Ni8Al3C (P422) by BEEF-vdW → volume of the conventional unit cell (12 atoms) 139.4 Å³
YThBi (P4/nmm) by r2SCAN+rVV10 → cell volume V 183.6 Å³, number of formula units Z 2
Ag2CdBr4 (I-4) by r2SCAN+rVV10 → cell volume 420.1 Å³, number of atoms in the cell 14
Al2CO (I-42d) by hybrid DFT (HSE06) → unit-cell volume (Z = 4) 178.1 Å³
HfPt2S6 (C2/m) by r2SCAN+D3(BJ) → volume of the conventional unit cell 368.6 Å³, number of atoms in the cell 18, volume per atom 20.48 Å³
Cs3Au3Sb2 (R-3m) by HSEsol → cell volume (hexagonal axes) 863.8 Å³, number of atoms in the cell 24
K3NaSn2Se (Fd-3m) by r2SCAN+rVV10 → unit-cell volume 4198 Å³, number of formula units Z 16, volume per atom 37.48 Å³
CuTiS2 (P-3m1) by DFT (PBE) → volume of the unit cell (4 atoms) 61.40 Å³, volume per atom 15.35 Å³
HfNbRuCu (Pmmm) by BEEF-vdW → conventional cell volume 65.92 Å³, number of atoms in the cell 4, volume per atom 16.48 Å³
TaPO (P2_1/c) by SevenNet-0 (machine-learned potential) → cell volume 173.8 Å³, number of formula units Z 4
HfSi3C2Ge2 (P3m1) by rev-vdW-DF2 → unit-cell volume (Z = 2) 241.0 Å³
In2Ga3As2Sb3 (Imm2) by hybrid DFT (HSE06) → unit cell volume (20 atoms) 574.9 Å³